r2SCAN gives CuHf3 (P4/mmm) an energy above hull of 41 meV/atom, a cohesive energy of 5.82 eV/atom, a states at Fermi level of 0.69 per eV per atom, an unenhanced Sommerfeld coefficient of 6.48 mJ/(mol K²), a density of 12.79 g/cm³ and a formation energy with spin-orbit coupling of -0.077 eV/atom.
r2SCAN predicts that NiZrAs (Pnma) has an energy above hull of 2 meV/atom, a cohesive energy of 5.36 eV/atom, a states at Fermi level of 0.45 per eV per atom, an unenhanced Sommerfeld coefficient of 3.15 mJ/(mol K²) and a density of 8.13 g/cm³.